Calculated properties

| formula | case | theory | remark | result |
|---|---|---|---|---|
| hexagonal La2O3 | interstitial P (P_i) diffusion, net charge +5 | HSE06 hybrid DFT | The lowest form's or the saddle's largest moves, in the smaller cell and then in HSE06, add up to over 0.8 Å, so HSE06's value is less sure | migration energy for two-dimensional diffusion in the (0 0 1) plane 2.56 eV |
| β-Si3N4 | interstitial Au (Au_i) diffusion, singly positive | r2SCAN meta-GGA | this method missed its lab check | migration energy along the [0 0 1] direction 0.21 eV |
| SiC | V migration by the interstitial mechanism, 3C, charge 0, unpaired electrons: 5 | RPA+ on r2SCAN's orbitals | In r2SCAN, at the highest saddle, a mostly filled level lies 0.13 eV above the host's conduction edge, so with that method's gap the defect may not hold this charge there; If the spin changes on the way, to 3 unpaired electrons, the barrier in r2SCAN could be as low as 2.88 eV; If the spin changes on the way, to 3 unpaired electrons, the barrier in HSE06 could be as low as 2.90 eV; If the spin changes on the way, to 1 unpaired electrons, the barrier in r2SCAN in the smaller cell could be as low as 3.09 eV; this method missed its lab check | E_m (3D) 3.76 eV |
| InGaAs2 | Zr migration by the interstitial mechanism, ordered zinc-blende, charge +2 | HSE06 hybrid DFT | - | barrier height for (0 0 1) in-plane migration 1.15 eV |